* C10H15N9Zn [P-1, triclinic]: r2SCAN+rVV10 shifted to the HSE06 gap refractive index (589 nm, 50° from c) 1.67, refractive index for 589 nm light polarised at an angle of 31° to the a-axis 1.77, RI at 589 nm (vibration direction 22° from b) 2.05
* Mg3(PO4)2·22H2O [P-1, triclinic]: r2SCAN+rVV10 shifted to the HSE06 gap RI at 589 nm (vibration direction 25° from b) 1.47, refractive index for 589 nm light polarised at an angle of 29° to the a-axis 1.48, refractive index (589 nm, 44° from c) 1.48
* K2TbYTe4 [P2/m, monoclinic]: r2SCAN+rVV10 shifted to the HSE06 gap refractive index at 589 nm normal to the ab plane 2.58, a-axis refractive index at 589 nm 2.89, refractive index along the b axis at 589 nm 2.89
* ordered PbTe0.5Se0.5 [R-3m, rhombohedral]: r2SCAN+rVV10 shifted to the HSE06 gap refractive index for 589 nm light polarised normal to the c axis 6.85, index of refraction along c at a wavelength of 589 nm 6.61
* Na3Ho2ScTe6 [C2/m, monoclinic]: r2SCAN+rVV10 shifted to the HSE06 gap refractive index at 589 nm normal to the ab plane 2.77, refractive index along the b axis at 589 nm 3.18, a-axis refractive index at 589 nm 3.18
* Cu2MnSiSe4 [Pmn2_1, orthorhombic]: r2SCAN shifted to the HSE06 gap a-axis refractive index at 589 nm 2.95, refractive index along the b axis at 589 nm 3.01, index of refraction along c at a wavelength of 589 nm 3.03
* C10H22N4O8 [P1]: r2SCAN+rVV10 shifted to the HSE06 gap RI at 589 nm (vibration direction 39° from b) 1.52, refractive index (589 nm, 15° from c) 1.64, refractive index for 589 nm light polarised at an angle of 32° to the a-axis 1.78
* K2PtBr4 [P4/mmm]: r2SCAN+rVV10 shifted to the HSE06 gap refractive index for 589 nm light polarised normal to the c axis 1.95, index of refraction along c at a wavelength of 589 nm 1.71
* NaGaGeO4 [I-4, tetragonal]: r2SCAN shifted to the HSE06 gap refractive index for 589 nm light polarised normal to the c axis 1.66, index of refraction along c at a wavelength of 589 nm 1.64
* Zn2AuGaTe4 [I-42m, tetragonal]: r2SCAN+rVV10 shifted to the HSE06 gap refractive index for 589 nm light polarised normal to the c axis 3.67, index of refraction along c at a wavelength of 589 nm 3.58
* SrCeO2Br [Cmc2_1, orthorhombic]: r2SCAN+U shifted to the HSE06 gap a-axis refractive index at 589 nm 1.92, refractive index along the b axis at 589 nm 1.88, index of refraction along c at a wavelength of 589 nm 1.97
* Cs3Hg2PdF9 [P-3m1, trigonal]: r2SCAN shifted to the HSE06 gap refractive index for 589 nm light polarised normal to the c axis 1.81, index of refraction along c at a wavelength of 589 nm 1.77
* Tl2BiScS4 [P2/m]: r2SCAN shifted to the HSE06 gap + SOC refractive index along the b axis at 589 nm 3.75, refractive index for 589 nm light polarised at an angle of 50° to the a-axis 4.10, refractive index (589 nm, 33° from c) 4.09
* BiS2 [C2/m, monoclinic]: r2SCAN+rVV10 shifted to the HSE06 gap refractive index at 589 nm normal to the ab plane 3.76, a-axis refractive index at 589 nm 4.56, refractive index along the b axis at 589 nm 4.81
* Ba2Hf7O16 [R-3]: r2SCAN shifted to the HSE06 gap refractive index for 589 nm light polarised normal to the c axis 2.04, index of refraction along c at a wavelength of 589 nm 2.09
* Tl2US3 [P2_1/m, monoclinic]: r2SCAN+rVV10 shifted to the HSE06 gap refractive index for 589 nm light polarised at an angle of 22° to the a-axis 2.68, refractive index (589 nm, 26° from c) 2.80, refractive index along the b axis at 589 nm 3.01
* CaErO(BO3) [Pnma, orthorhombic]: r2SCAN shifted to the HSE06 gap a-axis refractive index at 589 nm 1.76, refractive index along the b axis at 589 nm 1.74, index of refraction along c at a wavelength of 589 nm 1.78
* Cd2Pt3O8 [R-3m, rhombohedral]: r2SCAN shifted to the HSE06 gap refractive index for 589 nm light polarised normal to the c axis 2.50, index of refraction along c at a wavelength of 589 nm 2.32
* NaGaI2 [P4/mmm, tetragonal]: r2SCAN+rVV10 shifted to the HSE06 gap refractive index for 589 nm light polarised normal to the c axis 2.83, index of refraction along c at a wavelength of 589 nm 2.90
* C18H12O4S4 [P-1]: r2SCAN+rVV10 shifted to the HSE06 gap refractive index (589 nm, 25° from c) 1.74, refractive index for 589 nm light polarised at an angle of 24° to the a-axis 2.06, RI at 589 nm (vibration direction 47° from b) 2.41
* SrAl4Se7 [Pmn2_1, orthorhombic]: r2SCAN+rVV10 shifted to the HSE06 gap a-axis refractive index at 589 nm 2.46, refractive index along the b axis at 589 nm 2.41, index of refraction along c at a wavelength of 589 nm 2.41
* K2MnCl2F2 [I4/mmm, tetragonal]: r2SCAN+U shifted to the HSE06 gap refractive index for 589 nm light polarised normal to the c axis 1.58, index of refraction along c at a wavelength of 589 nm 1.63
* NdYCrN4 [P2_1/m, monoclinic]: r2SCAN shifted to the HSE06 gap refractive index along the b axis at 589 nm 2.85, refractive index for 589 nm light polarised at an angle of 30° to the a-axis 2.96, refractive index (589 nm, 12° from c) 3.04
* Rb2RhTe3O12 [R-3m]: r2SCAN shifted to the HSE06 gap refractive index for 589 nm light polarised normal to the c axis 1.88, index of refraction along c at a wavelength of 589 nm 1.54